Task: estimate the r²SCAN result for monoclinic Hf3Pt2Al4 (space group #12).
Answer: convex hull distance ΔE_hull 94 meV per atom, cohesive energy 5.81 eV/atom, density of states at the Fermi energy 0.48 per eV per atom, unrenormalized Sommerfeld coefficient γ0 10.17 mJ/(mol K²), crystal density 11.05 g/cm^3 and heat of formation with spin-orbit effects included -0.832 eV/atom

Task: estimate the r²SCAN result for Pd12Zn3As (space group P4/mmm).
Answer: convex hull distance ΔE_hull 80 meV per atom, cohesive energy 3.82 eV/atom, density of states at the Fermi energy 0.88 per eV per atom, unrenormalized Sommerfeld coefficient γ0 33.3 mJ/(mol K²) and crystal density 10.96 g/cm^3

Q: What does r²SCAN give for Sc3Co2In (space group P4/mmm)?
A: The convex hull distance ΔE_hull is 0.0 meV per atom, the cohesive energy is 4.40 eV/atom, the density of states at the Fermi energy is 0.33 per eV per atom, the unrenormalized Sommerfeld coefficient γ0 is 4.68 mJ/(mol K²) and the crystal density is 5.67 g/cm^3.

Q: What does r²SCAN+U give for orthorhombic UW3O11 (space group #51)?
A: The convex hull distance ΔE_hull is 36 meV per atom, the density of states at the Fermi energy is 0.08 per eV per atom, the unrenormalized Sommerfeld coefficient γ0 is 2.7 mJ/(mol K²), the crystal density is 7.89 g/cm^3 and the N(EF) including spin-orbit coupling is 0.08 per eV per atom.

Task: estimate the r²SCAN result for orthorhombic SrRhSn2 (space group #63).
Answer: convex hull distance ΔE_hull 0.0 meV per atom, cohesive energy 4.12 eV/atom, density of states at the Fermi energy 0.49 per eV per atom, unrenormalized Sommerfeld coefficient γ0 4.60 mJ/(mol K²), crystal density 6.90 g/cm^3 and heat of formation with spin-orbit effects included -0.680 eV/atom

Q: What does r²SCAN give for rhombohedral CaMg2Au2Zn2 (space group #166)?
A: The convex hull distance ΔE_hull is 28 meV per atom, the cohesive energy is 2.68 eV/atom, the density of states at the Fermi energy is 0.41 per eV per atom, the unrenormalized Sommerfeld coefficient γ0 is 6.86 mJ/(mol K²), the crystal density is 7.16 g/cm^3 and the heat of formation with spin-orbit effects included is -0.514 eV/atom.

Task: estimate the r²SCAN result for orthorhombic PbRh3O6 (space group #65).
Answer: convex hull distance ΔE_hull 11 meV per atom, cohesive energy 4.63 eV/atom, density of states at the Fermi energy 0.28 per eV per atom, unrenormalized Sommerfeld coefficient γ0 6.6 mJ/(mol K²), crystal density 8.71 g/cm^3 and heat of formation with spin-orbit effects included -0.986 eV/atom

Q: What does r²SCAN give for orthorhombic Zr3CuZn3 (space group #44)?
A: The convex hull distance ΔE_hull is 65 meV per atom, the cohesive energy is 3.87 eV/atom, the density of states at the Fermi energy is 0.62 per eV per atom, the unrenormalized Sommerfeld coefficient γ0 is 10.29 mJ/(mol K²) and the crystal density is 7.14 g/cm^3.

Task: estimate the r²SCAN result for tetragonal PrMnGe (space group #129).
Answer: convex hull distance ΔE_hull 0.0 meV per atom, density of states at the Fermi energy 0.06 per eV per atom, unrenormalized Sommerfeld coefficient γ0 0.42 mJ/(mol K²), crystal density 6.72 g/cm^3 and net magnetic moment excluding 4f moments 0.00 μB per formula unit

Q: What does r²SCAN+U+rVV10 give for HgVSbI6 (space group P312)?
A: The convex hull distance ΔE_hull is 112 meV per atom, the density of states at the Fermi energy is 0.41 per eV per atom, the unrenormalized Sommerfeld coefficient γ0 is 8.82 mJ/(mol K²), the crystal density is 5.55 g/cm^3 and the heat of formation with spin-orbit effects included is -0.356 eV/atom.

Task: estimate the r²SCAN+U result for triclinic RbK2PuI8 (space group #2).
Answer: convex hull distance ΔE_hull 58 meV per atom, density of states at the Fermi energy 0.37 per eV per atom, unrenormalized Sommerfeld coefficient γ0 10.6 mJ/(mol K²), crystal density 4.48 g/cm^3 and N(EF) including spin-orbit coupling 0.35 per eV per atom

Task: estimate the r²SCAN result for LaMgAuSi2 (space group I-4m2).
Answer: convex hull distance ΔE_hull 35 meV per atom, cohesive energy 4.34 eV/atom, density of states at the Fermi energy 0.28 per eV per atom, unrenormalized Sommerfeld coefficient γ0 3.30 mJ/(mol K²), crystal density 6.93 g/cm^3 and heat of formation with spin-orbit effects included -0.678 eV/atom

Task: estimate the r²SCAN result for Au3ZnAl (space group Cmcm).
Answer: convex hull distance ΔE_hull 42 meV per atom, cohesive energy 3.31 eV/atom, density of states at the Fermi energy 0.23 per eV per atom, unrenormalized Sommerfeld coefficient γ0 2.70 mJ/(mol K²), crystal density 14.07 g/cm^3 and heat of formation with spin-orbit effects included -0.256 eV/atom

Task: estimate the r²SCAN result for tetragonal MgMnIr2 (space group #123).
Answer: convex hull distance ΔE_hull 42 meV per atom, cohesive energy 5.19 eV/atom, density of states at the Fermi energy 0.42 per eV per atom, unrenormalized Sommerfeld coefficient γ0 3.96 mJ/(mol K²), crystal density 13.66 g/cm^3 and heat of formation with spin-orbit effects included -0.378 eV/atom

Q: What does r²SCAN give for Mo2Pd6Pt (space group C2/m)?
A: The convex hull distance ΔE_hull is 50 meV per atom, the cohesive energy is 4.71 eV/atom, the density of states at the Fermi energy is 0.88 per eV per atom, the unrenormalized Sommerfeld coefficient γ0 is 18.72 mJ/(mol K²), the crystal density is 12.66 g/cm^3 and the heat of formation with spin-orbit effects included is -0.095 eV/atom.

Task: estimate the r²SCAN result for NiGeSe (space group P21/c).
Answer: convex hull distance ΔE_hull 0.0 meV per atom, cohesive energy 4.01 eV/atom, density of states at the Fermi energy 0.13 per eV per atom, unrenormalized Sommerfeld coefficient γ0 0.93 mJ/(mol K²) and crystal density 6.98 g/cm^3